First-principles data

rubidium copper tantalum sulfide Rb2CuTaS4 [#70] by r²SCAN+rVV10 → unit cell volume 1758 Å³, number of formula units Z 8
hafnium niobium oxide HfNbO4 [#2] by DFT-r2SCAN → unit-cell volume 270.5 Å³, number of formula units Z 4
Hf3TiC2Sb2 [P3m1] by DFT-r2SCAN → cell volume V 133.9 Å³, number of formula units Z 1, volume per atom 16.74 Å³
IrPdO4 [Cmmm] by DFT-HSE06 → unit cell volume (Z = 2) 126.3 Å³, volume per atom 10.53 Å³
zircon-type yttrium vanadate by DFT-PBEsol → unit-cell volume 314.1 Å³, number of formula units Z 4
GaAl3(AsO4)4 [#82] by DFT-r2SCAN → cell volume 780.5 Å³, number of formula units Z 2
sodium iron oxide Na6Fe2O5 [#8] by DFT-r2SCAN → cell volume V 382.2 Å³, number of atoms in the cell 26, volume per atom 14.70 Å³
BiBr3 [P21/c] by SevenNet-0+D3(BJ) (machine-learned potential) → cell volume 277.5 Å³, number of atoms in the cell 8